DFT results

diamond (C) by PBE+D3 -> conventional cell volume 45.32 Å³, number of atoms in the cell 8
Ge3Si7 (Imm2) by hybrid DFT (HSE06) -> unit-cell volume 417.5 Å³, number of formula units Z 2, volume per atom 20.87 Å³
Li2NbF6 (C2/m) by DFT (PBEsol) -> volume of the conventional unit cell (18 atoms) 193.1 Å³, volume per atom 10.73 Å³
ordered ZnSe0.5Te0.5 (R3m) by DFT (PBEsol) -> cell volume V (hexagonal axes, 12 atoms) 301.8 Å³
Sr6TaO8 (Fm-3m) by MS-PBEl -> cell volume V (60 atoms) 1091 Å³, volume per atom 18.19 Å³
OsGe (P2_13) by HISS -> cell volume 114.3 Å³, number of atoms in the cell 8, volume per atom 14.29 Å³
AlGaO2 (Imm2) by hybrid DFT (HSE06) -> unit cell volume 104.9 Å³, number of formula units Z 2
NiP4 (P2_1/c) by DFT (r2SCAN) -> volume of the unit cell (Z = 2) 150.8 Å³
Mg4ZnSe5 (I-4) by r2SCAN+rVV10 -> unit cell volume 506.0 Å³, number of atoms in the cell 20
Mg4P2IBr (I-4) by r2SCAN+rVV10 -> unit cell volume 452.0 Å³, number of formula units Z 2
Cs2KNaOAt2 (Immm) by DFT (r2SCAN) -> conventional cell volume 560.3 Å³, number of atoms in the cell 14
Li2MnNb2O5 (R3m) by hybrid DFT (HSE06) -> unit-cell volume (hexagonal axes) 298.5 Å³, number of atoms in the cell 30
W3FeB3 (Cmcm) by DFT (r2SCAN) -> unit cell volume (28 atoms) 289.2 Å³
hexagonal diamond Sn by DFT (r2SCAN) -> unit cell volume (4 atoms) 141.5 Å³
LaRhGa3 (I4mm) by DFT (PBEsol) -> volume of the conventional unit cell 192.8 Å³, number of formula units Z 2
Nb2WMo3 (Cmm2) by PET-OMAD-S (machine-learned potential) -> unit cell volume 192.9 Å³, number of formula units Z 2, volume per atom 16.08 Å³
fcc Ti by GFN1-xTB (tight binding) -> cell volume 73.32 Å³, number of atoms in the cell 4, volume per atom 18.33 Å³
Tl2AgRhH6 (P-3m1) by hybrid DFT (HSE06) -> cell volume V 146.7 Å³, number of formula units Z 1
Ta2VSi2Ge (Cmmm) by N12 -> unit cell volume (Z = 2) 178.7 Å³
Tl2InI3 (Cmmm) by DFT (LDA) -> volume of the unit cell 398.5 Å³, number of formula units Z 2, volume per atom 33.21 Å³
Zr2Pt2GePb (R3m) by DFT (PBEsol) -> unit cell volume (hexagonal axes, 18 atoms) 372.0 Å³
Pd8Au (C2/m) by PET-MAD-S 1.6 (machine-learned potential) -> unit cell volume 274.7 Å³, number of atoms in the cell 18, volume per atom 15.26 Å³
Ti6Ga2C (Fm-3m) by DFT (PBEsol) -> cell volume V 531.9 Å³, number of formula units Z 4, volume per atom 14.77 Å³
rock-salt YAs (Fm-3m) by DFT (r2SCAN) -> cell volume V 197.5 Å³, number of formula units Z 4
Sn2S3Se (Pmc2_1) by DFT (LDA) -> volume of the conventional unit cell 268.3 Å³, number of formula units Z 2
TiNi3Si3Ge (Pm) by vdW-DF-cx -> unit cell volume (Z = 1) 107.0 Å³, volume per atom 13.37 Å³
RbLiTeF6 (P312) by DFT (r2SCAN) -> conventional cell volume (9 atoms) 160.3 Å³
Ba3Bi2 (P-3m1) by DFT (r2SCAN) -> unit cell volume (5 atoms) 234.4 Å³
hexagonal TiB2 by SevenNet-0 (machine-learned potential) -> unit cell volume 25.77 Å³, number of atoms in the cell 3, volume per atom 8.591 Å³
Sc3AsTe2 (C2/m) by r2SCAN+rVV10 -> unit cell volume (Z = 4) 566.4 Å³
CsCl-type KH (Pm-3m) by rev-vdW-DF2 -> unit cell volume (2 atoms) 37.70 Å³, volume per atom 18.85 Å³
In3P2Sb (Imm2) by DFT (PBEsol) -> unit cell volume (12 atoms) 338.1 Å³